First-principles data

ZrIrPdGa (I-4m2) by r2SCAN → Zr-site V$_{zz}$ -2.09 ×10²¹ V/m², zirconium electric field gradient (EFG) asymmetry parameter 0.00, magnitude of the Zr quadrupole coupling constant 8.89 MHz, highest Zr NQR frequency 2.67 MHz, palladium electric field gradient (EFG) asymmetry parameter 0.00
Sc3ZrC2Sb2 (P3m1) by r2SCAN → Zr-site V$_{zz}$ 2.09 ×10²¹ V/m², zirconium electric field gradient (EFG) asymmetry parameter 0.00, magnitude of the Zr quadrupole coupling constant 8.88 MHz, highest Zr NQR frequency 2.66 MHz
Ti5Co (P63/mmc) by r2SCAN → Co-site V$_{zz}$ 1.98 ×10²¹ V/m², cobalt electric field gradient (EFG) asymmetry parameter 0.00, magnitude of the Co quadrupole coupling constant 20.1 MHz, highest Co NQR frequency 4.31 MHz
NpNiSi$_3$ (I4mm) by r2SCAN → Ni-site V$_{zz}$ -0.96 ×10²¹ V/m², nickel electric field gradient (EFG) asymmetry parameter 0.05, magnitude of the Ni quadrupole coupling constant 3.76 MHz, highest Ni NQR frequency 1.88 MHz
Y$_3$NiAg$_2$In$_3$ (P-62m) by r2SCAN → Ag-site V$_{zz}$ 8.14 ×10²¹ V/m², silver electric field gradient (EFG) asymmetry parameter 0.00, In-site V$_{zz}$ -4.54 ×10²¹ V/m², indium electric field gradient (EFG) asymmetry parameter 0.64, magnitude of the In quadrupole coupling constant 84.7 MHz, highest In NQR frequency 13.6 MHz
V2RuB2 (Cmmm) by r2SCAN → V-site V$_{zz}$ 0.75 ×10²¹ V/m², vanadium electric field gradient (EFG) asymmetry parameter 0.48, magnitude of the V quadrupole coupling constant 0.947 MHz, highest V NQR frequency 0.198 MHz, Ru-site V$_{zz}$ -2.90 ×10²¹ V/m², ruthenium electric field gradient (EFG) asymmetry parameter 0.88
Fe$_3$NiP$_4$ (Pm) by r2SCAN → Ni-site V$_{zz}$ -1.57 ×10²¹ V/m², nickel electric field gradient (EFG) asymmetry parameter 0.69, magnitude of the Ni quadrupole coupling constant 6.15 MHz, highest Ni NQR frequency 3.31 MHz
yttrium(III) fluoride (Pm-3m) by r2SCAN → Y-site V$_{zz}$ 0.00 ×10²¹ V/m², F-site V$_{zz}$ 3.40 ×10²¹ V/m², fluorine electric field gradient (EFG) asymmetry parameter 0.00
Y$_6$Mg$_{23}$Sb (Fm-3m) by r2SCAN → Sb-site V$_{zz}$ 0.00 ×10²¹ V/m²
Zr5Co2Ni (I4/mcm) by r2SCAN → Co-site V$_{zz}$ 4.56 ×10²¹ V/m², cobalt electric field gradient (EFG) asymmetry parameter 0.06, magnitude of the Co quadrupole coupling constant 46.3 MHz, highest Co NQR frequency 9.93 MHz, Ni-site V$_{zz}$ 0.61 ×10²¹ V/m², nickel electric field gradient (EFG) asymmetry parameter 0.00
Na3AgHf2Se6 (C2/m) by r2SCAN → Ag-site V$_{zz}$ 2.20 ×10²¹ V/m², silver electric field gradient (EFG) asymmetry parameter 0.21, Hf-site V$_{zz}$ -2.71 ×10²¹ V/m², hafnium electric field gradient (EFG) asymmetry parameter 0.30, magnitude of the Hf quadrupole coupling constant 221 MHz, highest Hf NQR frequency 46.9 MHz
Er$_2$MgGe$_2$ (P4/mbm) by r2SCAN → Mg-site V$_{zz}$ -0.35 ×10²¹ V/m², magnesium electric field gradient (EFG) asymmetry parameter 0.00, magnitude of the Mg quadrupole coupling constant 1.71 MHz, highest Mg NQR frequency 0.512 MHz, Ge-site V$_{zz}$ 9.79 ×10²¹ V/m², germanium electric field gradient (EFG) asymmetry parameter 0.78
Ti$_3$MoMn$_4$ (P4/mmm) by r2SCAN → Mo-site V$_{zz}$ 0.05 ×10²¹ V/m², molybdenum electric field gradient (EFG) asymmetry parameter 0.00, magnitude of the Mo quadrupole coupling constant 0.024 MHz, highest Mo NQR frequency 0.007 MHz
ordered Ba$_{0.5}$Ca$_{1.5}$Mg (P4/mmm) by r2SCAN → Ba-site V$_{zz}$ -8.25 ×10²¹ V/m², magnitude of the Ba quadrupole coupling constant 47.1 MHz, highest Ba NQR frequency 23.5 MHz
antiperovskite Ca$_3$SnO (Pm-3m) by r2SCAN → Ca-site V$_{zz}$ -3.03 ×10²¹ V/m², calcium electric field gradient (EFG) asymmetry parameter 0.00, magnitude of the Ca quadrupole coupling constant 2.99 MHz, highest Ca NQR frequency 0.641 MHz, Sn-site V$_{zz}$ 0.00 ×10²¹ V/m², O-site V$_{zz}$ 0.00 ×10²¹ V/m²
Ca$_2$HfTiN$_4$ (P2/m) by r2SCAN → Hf-site V$_{zz}$ 7.41 ×10²¹ V/m², hafnium electric field gradient (EFG) asymmetry parameter 0.01, magnitude of the Hf quadrupole coupling constant 604 MHz, highest Hf NQR frequency 129 MHz, Ti-site V$_{zz}$ 0.95 ×10²¹ V/m², titanium electric field gradient (EFG) asymmetry parameter 0.91
SrYMg2Ni8 (R3m) by r2SCAN → Sr-site V$_{zz}$ -0.11 ×10²¹ V/m², strontium electric field gradient (EFG) asymmetry parameter 0.00, magnitude of the Sr quadrupole coupling constant 0.841 MHz, highest Sr NQR frequency 0.140 MHz, Y-site V$_{zz}$ -0.15 ×10²¹ V/m², yttrium electric field gradient (EFG) asymmetry parameter 0.00
Fr$_2$TlAlCl$_6$ (Fm-3m) by r2SCAN+rVV10 → Fr-site V$_{zz}$ 0.00 ×10²¹ V/m², Tl-site V$_{zz}$ 0.00 ×10²¹ V/m², Al-site V$_{zz}$ 0.00 ×10²¹ V/m², Cl-site V$_{zz}$ 11.2 ×10²¹ V/m², chlorine electric field gradient (EFG) asymmetry parameter 0.00, magnitude of the Cl quadrupole coupling constant 22.2 MHz
Ni15Al4Sn (P4/mmm) by r2SCAN → Sn-site V$_{zz}$ 2.74 ×10²¹ V/m², tin electric field gradient (EFG) asymmetry parameter 0.00
YIr$_4$Sn$_6$ (I-42m) by r2SCAN → Y-site V$_{zz}$ 10.8 ×10²¹ V/m², yttrium electric field gradient (EFG) asymmetry parameter 0.00
RbSO2Br (No. 59) by r2SCAN+rVV10 → O-site V$_{zz}$ -9.45 ×10²¹ V/m², oxygen electric field gradient (EFG) asymmetry parameter 0.64, magnitude of the O quadrupole coupling constant 5.85 MHz, highest O NQR frequency 1.64 MHz
CaLaAgTe$_2$Se (Cmcm) by r2SCAN+rVV10 → La-site V$_{zz}$ -1.48 ×10²¹ V/m², lanthanum electric field gradient (EFG) asymmetry parameter 0.92, magnitude of the La quadrupole coupling constant 7.36 MHz, highest La NQR frequency 1.43 MHz, Te-site V$_{zz}$ 16.7 ×10²¹ V/m², tellurium electric field gradient (EFG) asymmetry parameter 0.13
YNi$_3$Co$_4$O$_{12}$ (Im-3) by r2SCAN+U → Y-site V$_{zz}$ 0.095 ×10²¹ V/m², yttrium electric field gradient (EFG) asymmetry parameter 0.63, Ni-site V$_{zz}$ 14.0 ×10²¹ V/m², nickel electric field gradient (EFG) asymmetry parameter 0.14, magnitude of the Ni quadrupole coupling constant 54.9 MHz, highest Ni NQR frequency 27.5 MHz
CuInW$_2$O$_8$ (C2/c) by r2SCAN → Cu-site V$_{zz}$ 0.80 ×10²¹ V/m², copper electric field gradient (EFG) asymmetry parameter 0.89, magnitude of the Cu quadrupole coupling constant 4.25 MHz, highest Cu NQR frequency 2.39 MHz, In-site V$_{zz}$ 4.53 ×10²¹ V/m², indium electric field gradient (EFG) asymmetry parameter 0.36